Q: What does DFT (PBEsol) give for monoclinic Y₃Cu₄Zn₂ [No. 12]?
A: The conventional cell volume is 323.4 Å³ and the number of atoms in the cell is 18.